AlSc₂Zr [P4/mmm]
functional: DFT-PBEsol
direction-averaged ρλ: 12.81 10⁻¹⁶ Ω m²
basal-plane resistivity scaling figure of merit (ρ0λ): 11.36 10⁻¹⁶ Ω m²
c-axis resistivity–mean free path product: 17.20 10⁻¹⁶ Ω m²
VRH Poisson's ratio: 0.255
longitudinal sound velocity vl (polycrystalline): 5.796 km/s
shear sound speed (polycrystalline): 3.326 km/s

LaTi₂Ga₂ [I4/mmm]
functional: DFT-PBEsol
direction-averaged ρλ: 12.62 10⁻¹⁶ Ω m²
basal-plane resistivity scaling figure of merit (ρ0λ): 14.64 10⁻¹⁶ Ω m²
c-axis resistivity–mean free path product: 9.887 10⁻¹⁶ Ω m²